DFT results

| crystal | space group | functional | result |
|---|---|---|---|
| tetragonal Mg₂Bi | I4/mmm | SevenNet-l3i5 (machine-learned potential) | unit cell volume (Z = 2) 154.4 Å³ |
| monoclinic MgCd(SCN)₄ | P2₁ | r²SCAN | unit cell volume 815.1 Å³; number of formula units Z 2; volume per atom 29.11 Å³ |
| monoclinic BeCdZn₂Te₄ | Cm | PET-MAD-S 1.6 (machine-learned potential) | unit cell volume (Z = 2) 456.0 Å³; volume per atom 28.50 Å³ |
| tetragonal YScInN₃ | I4mm | PBEsol | unit cell volume (Z = 2) 153.3 Å³; volume per atom 12.78 Å³ |
| monoclinic LiNb₃O₈ | C2/c | PBEsol | unit cell volume 547.5 Å³; number of formula units Z 4; volume per atom 11.41 Å³ |
| Ti3S2Se4 | P3m1 | rVV10 | unit cell volume 193.8 Å³; number of formula units Z 1; volume per atom 21.53 Å³ |
| orthorhombic ScB₇P₈ | Pmm2 | r2SCAN+D3(BJ) | unit cell volume 251.0 Å³; number of formula units Z 1 |
| TiSnSi2O8 | Imm2 | PBE | unit cell volume (Z = 2) 236.1 Å³ |